Crystal & Space group & System & Theory & Result \\
\hline
C13H14Cl2N2Pb & P21/m & - & r²SCAN+rVV10 & pressure derivative of the band gap -136 meV/GPa; calculated ∂Eg/∂(ln V) 2.02 eV; calculated logarithmic volume derivative of the minimum direct bandgap 1.90 eV; K 14.8 GPa \\
monoclinic anhydrous calcium tartrate & C2/c & fluorine-on-oxygen substitution, site 8f at 0.1 0.46 0.8, in equilibrium with the phases into which the crystal would decompose & r²SCAN+rVV10 with HSE06 band edges & E_f(q = +1, EF = E_VBM) -1.01 eV; E_f(q = 0, EF = E_VBM) 2.13 eV; E_f(q = -1, EF = E_VBM) 4.25 eV \\